Task: estimate the r2SCAN result for CsCaPO4 (P63, no. 173).
Answer: atomic volume 19 A^3/atom